{"formula": "tetragonal Nb₄FeP", "sg": "#124", "xc": "r2SCAN with spin–orbit coupling", "spin magnetisation [T]": 0.15}
{"formula": "La2Pt3P", "sg": "Fmmm", "xc": "r²SCAN", "interband ε2 (3 eV)": 13, "interband ε2 (5 eV)": 8.6}
{"formula": "Li2Mg3TiO6", "sg": "C2/m", "xc": "r²SCAN", "electron density of states mass [m_e]": 2.5, "effective density of conduction states at 300 K [per cm³]": 1e+20, "distance to the next conduction band [eV]": 0.24, "hole mass [m_e]": 1.7, "hole density of states mass [m_e]": 2.3, "effective density of valence states at 300 K [per cm³]": 8.7e+19}
{"formula": "tetragonal Ca₄ZnO₅", "sg": "#79", "case": "+1.5% biaxial strain parallel to (001), zero out-of-plane strain", "xc": "HSE", "mean distance to the nearest neighbour [Å]": 2.274, "shortest distance from Zn to its first shell of neighbours [Å]": 2.054, "longest distance from Zn to its first shell of neighbours [Å]": 2.295}
{"formula": "orthorhombic BaCuInSe₃", "sg": "#63", "xc": "r2SCAN+rVV10 shifted to the HSE06 gap", "refractive index at 589 nm (along a)": 3.53, "refractive index at 589 nm (along b)": 2.90, "refractive index at 589 nm (along c)": 3.36}
{"formula": "orthorhombic LiLaCd₂O₄", "sg": "#63", "xc": "HSE", "calculated band gap [eV]": 3.08}
{"formula": "monoclinic KLu₅Se₈", "sg": "#12", "xc": "r2SCAN+rVV10", "electron mass (along b) [m_e]": 0.22, "electron mass (at 29° from the normal to the ab plane) [m_e]": 0.97, "electron mass (at 7° from [10−1]) [m_e]": 1.6}
{"formula": "Ti2NbGa2", "sg": "P4/mbm", "xc": "r²SCAN", "resistivity times mean free path along worst axis [×10⁻¹⁶ Ω m²]": 18.7}
{"formula": "orthorhombic Ba₂SrPbS₄", "sg": "#74", "xc": "r2SCAN+rVV10", "hole mass (along a) [m_e]": 0.78, "hole mass (along b) [m_e]": 0.86, "hole mass (along c) [m_e]": 1.2}
{"formula": "CdCl2-type MnCl₂", "xc": "B3LYP", "remark": "it relaxed far from the starting structure", "calculated band gap [eV]": 5.22}
{"formula": "tetragonal HgZnSe₂", "sg": "#115", "case": "conduction electrons", "xc": "r2SCAN with spin–orbit coupling", "remark": "The undoped crystal's own electrons and holes change the coefficient by 10 μV/K or more up to 10¹⁸ per cm³ at 600 K and up to 10¹⁸ at 900 K, and the second set's often at heavier doping and lower temperature too. Those values hang on the gap, and on giving electrons and holes the same relaxation time. r2SCAN usually makes a gap too narrow. HSE06 gives these bands a gap of 0.79 eV", "highest power factor over relaxation time (300 K) [×10¹⁰ W/(m K² s)]": 0.81, "highest power factor over relaxation time (600 K) [×10¹⁰ W/(m K² s)]": 2.3, "highest power factor over relaxation time (900 K) [×10¹⁰ W/(m K² s)]": 4.4}
{"formula": "monoclinic BaBe₂Cl₆", "sg": "#15", "xc": "r2SCAN+rVV10 shifted to the HSE06 gap", "refractive index at 589 nm (at 28° from a)": 1.70, "refractive index at 589 nm (at 20° from c)": 1.71, "refractive index at 589 nm (along b)": 1.72}